Crystal	Space group	Case	Functional	Remark	Result	experimental value
RuIrSi4	R-3m	-	PBE	doubtful	average nearest-neighbor distance ⟨dNN⟩ 2.459 Å; lattice constant a 4.019 Å; c lattice constant 19.87 Å	-
InPbSe2	P4/mmm	-	PBEsol	-	average volume per atom 26.6 Å^3/atom	-
ClFeO	I4₁md	-	r²SCAN+U	-	calculated smallest direct gap 2.06 eV	-
L12 ScAl3	Pm-3m	on the lattice of ScGa3	PBEsol	-	calculated energy gap 0.00 eV	-
As₂Te₃	C2/m	-	rev-vdW-DF2	-	ρ 6.41 g/cm^3; energy relative to the most stable decomposition products 54 meV per atom; DOS at EF 0.26 per eV per atom	As2Te3 (monoclinic, C2/m): density = 6.25 g/cm³
In₂PSb	P4̄m2	-	LDA	-	softest optical mode frequency at q = 0 (negative if unstable) 48.91 cm^-1	-
zinc-blende InP	-	under uniaxial strain of +2.4% in the [110] direction, other dimensions fixed	TPSS	-	hole eff. mass (directional harmonic avg.) 0.099 m0	unstrained InP (F-43m): hole mass = 0.4 m_e (298 K)
GaNiY	Pnma	-	r²SCAN, from the optical spectrum	-	intraband plasma frequency 3.49 eV	-